* Ni8CoRh15O32 in P-1: HSE06 cell volume (56 atoms) 604.2 Å³